Calculated properties

| formula | symmetry | case | theory | remark | result | experiment |
|---|---|---|---|---|---|---|
| L12-ordered CrPt₃ | - | - | DFT (r2SCAN) | - | electronic density of states near the Fermi level (within about 0.2 eV) 1.165 states/eV per atom; Fermi-surface average of vF 3.468 10⁵ m/s; spin polarisation near the Fermi level 51.24 %; maximum site-projected spin moment 2.921 μB | ordered moment 2.22 μB (for Cr, 300 K, ordered alloy) |
| GaSbF6 | C2/m | 121Sb Mössbauer spectrum | DFT (r2SCAN) | - | chemical isomer shift of antimony with respect to InSb -13.24 mm/s; quadrupolar coupling constant at the Sb nucleus -0.45 mm/s; Vzz(Sb) 1.02 ×10²¹ V/m²; η of the EFG at Sb 0.08 | - |
| Rb2HgO2 | I4/mmm | electrons | HSE06 + SOC | - | thermoelectric power at 600 K and a carrier density of 1e+18 cm⁻³ -708 uV/K; thermoelectric power at 600 K and a carrier density of 1e+19 cm⁻³ -509 uV/K; thermoelectric power at 600 K and a carrier density of 1e+20 cm⁻³ -312 uV/K; thermoelectric power at 600 K and a carrier density of 1e+21 cm⁻³ -127 uV/K | - |
| Mg₁₂In₃Sn | P4/mmm | - | DFT (r2SCAN) | - | average volume per atom 22.2 Å3/atom | - |
| Cs₂SnO₂ | P2₁2₁2₁ | - | r2SCAN+rVV10 | - | Vzz(Sn) -24.1 ×10²¹ V/m²; η of the EFG at Sn 0.35 | - |
| barium metasilicate (BaSiO₃) | R3̄m | potassium dopant on a barium site (K_Ba), site 6c at 0 0 0.21, in the growth that favours it most | r2SCAN with HSE06 band edges | further charges may be stable | formation energy E_f of the defect with charge +1 for a Fermi level at the top of the valence band 1.98 eV; formation energy E_f of the defect with charge 0 for a Fermi level at the top of the valence band 1.05 eV; formation energy E_f of the defect with charge -1 for a Fermi level at the top of the valence band 1.96 eV | - |
| Rb₂KMg₂H₇ | I4/mmm | - | hybrid DFT (HSE06) | - | calculated band gap 4.41 eV | - |
| TlAgCoBr₄ | I4̄ | - | r2SCAN+U+rVV10 | - | m*_DOS (electrons) 20 m_0; conduction-band effective DOS at 300 K 2.2e+21 cm⁻³; separation between the lowest conduction band and the next one of the same spin 0.00 eV; separation between Ec↑ and Ec↓ 1.23 eV; mh* 2.9 m_0; valence-band density-of-states effective mass 2.4 m_0 | - |
| Fe₄Co₃ | R3m | - | DFT (r2SCAN) | - | μ0M 2.42 T; spin polarisation P(EF) -39 % | - |
| LaMnZr₂N₄ | Cmcm | - | DFT (r2SCAN) | - | zirconium 4d occupation number per atom 2.3; occupied Zr 4d band centre relative to EF -4.10 eV; nitrogen 2p occupation number per atom 4.1; occupied N 2p band centre relative to EF -4.49 eV | - |
| Ba₃In₂(PO₄)₄ (100) surface | P2₁/c | O (out of PO) termination above O, P (out of PO) and O | DFT (r2SCAN) | - | calculated Eg(surface) 3.02 eV | - |
| Sr₂Rh₃Ga | R3̄m | - | DFT (r2SCAN) | - | width of the hyperbolic frequency range 0.00 eV; average interband ε₂ between 800 and 2500 nm 35 | - |
| Hf4C2AsP | P-6m2 | - | DFT (r2SCAN) | - | E_f -1.17 eV per atom | - |
| Ra₂LaTaO₆ | C2/m | - | DFT (r2SCAN) | - | oxygen 2p occupation number per atom 5.0; band center ε_2p − E_VBM of occupied O states -1.48 eV | - |
| Tl₂CaCoF₆ | R3̄m | - | r2SCAN+U | - | abs(m_spin) on Co (SOC) 2.65 μB; net μ_spin (SOC) 3.00 μB per formula unit | - |
| HfZrNi₄Cu₆ | Immm | - | hybrid DFT (HSE06) | - | E_f -0.11 eV per atom | - |
| C14H10F2N2O2 | P21/c | - | r2SCAN+rVV10 | - | calculated band gap 2.92 eV | - |
| Ti₃SiN₂ | P6₃/mmc | - | DFT (r2SCAN) | - | K0 219 GPa | - |
| CdGa₄Sb₄Se | R3m | antimony vacancy (V_Sb), site 3a at 0 0 0.95, in the growth that favours it most | r2SCAN+rVV10 with HSE06 band edges | further charges may be stable | formation energy E_f of the defect with charge +3 for a Fermi level at the top of the valence band 2.81 eV; formation energy E_f of the defect with charge +2 for a Fermi level at the top of the valence band 2.76 eV; formation energy E_f of the defect with charge +1 for a Fermi level at the top of the valence band 2.36 eV; formation energy E_f of the defect with charge 0 for a Fermi level at the top of the valence band 2.22 eV; formation energy E_f of the defect with charge -1 for a Fermi level at the top of the valence band 2.40 eV; formation energy E_f of the defect with charge -2 for a Fermi level at the top of the valence band 3.19 eV | - |
| Sr₂MgBiSb | Cmc2₁ | - | r2SCAN+rVV10 | - | electron effective mass me* along the a direction 0.14 m_0; effective mass of electrons along the crystallographic c axis 0.70 m_0; electron effective mass along [010] 0.81 m_0 | - |
| Y₂CrS₄ (101) surface | Pca2₁ | S (out of YCrS₂) termination above S, Y (out of YS), Cr (out of CrS) and S and, on the other side, S (out of CrS) termination above S (out of YS), YCrS (out of YCrS₂) and S | DFT (r2SCAN) | - | avg. surface energy γs 0.77 J/m2; directionally averaged mean tensile surface stress f 0.8 N/m | - |
| ScPaMoO₆ | P3̄1c | - | DFT (r2SCAN) | - | local magnetic moment on Sc 0.04 μB; local magnetic moment on Pa 0.12 μB; local magnetic moment on Mo 0.97 μB | - |
| Ti₆MnIr₅ | Cmmm | - | DFT (r2SCAN) | - | maximum spin moment within an atomic sphere 0.95 μB | - |
| Pd7In | I4/mmm | (100) surface, 3.9 Å film | DFT-PBEsol | - | electronic density of states near the Fermi level (within about 0.2 eV) 1.587 states/eV per atom | - |